Simulation summary

With r2SCAN+rVV10, we obtain for C14H26N2O8 [C2] a unit cell volume of 818.0 Å³, a number of atoms in the cell of 100 and a volume per atom of 8.180 Å³. With mBEEF, we obtain for Cr2Zn [I4/mmm] (remark: not the ground state; doubtful) a unit cell volume (6 atoms) of 72.44 Å³. Calculations on calcite-type CO3Zn with GGA-PBE yield a unit cell volume (hexagonal axes) of 293.4 Å³ and a number of atoms in the cell of 30. With B3LYP, we obtain for HgCl [I4/mmm] a volume of the unit cell (8 atoms) of 268.3 Å³. Calculations on Ga3In2N8Y3 [Cm] with GGA-PBEsol yield a unit-cell volume of 390.3 Å³, a number of atoms in the cell of 32 and a volume per atom of 12.20 Å³. With PET-OMAD-S (machine-learned potential), we obtain for ilmenite AgO3Sb [R-3] a unit-cell volume (hexagonal axes, 30 atoms) of 411.1 Å³ and a volume per atom of 13.70 Å³. Calculations on 1T-CNb2S2 with vdW-DF-cx yield a volume of the conventional unit cell (5 atoms) of 78.60 Å³ and a volume per atom of 15.72 Å³. With SG4, we obtain for As3In4N [Cm] a unit cell volume of 389.7 Å³, a number of atoms in the cell of 16 and a volume per atom of 24.35 Å³. With MACE-MPA-0 (machine-learned potential), we obtain for AuPd2Sn [P-6m2] a conventional cell volume of 74.03 Å³ and a number of formula units Z of 1. Calculations on YFe4B [P6/mmm] with r²SCAN yield a cell volume V of 157.4 Å³ and a number of formula units Z of 2. With r²SCAN, we obtain for tetragonal Bi4O12Ti3 a volume of the conventional unit cell (Z = 2) of 477.6 Å³. Calculations on Mo2Ti [P-3m1] with PET-MAD-S 1.6 (machine-learned potential) yield a cell volume of 47.35 Å³ and a number of atoms in the cell of 3.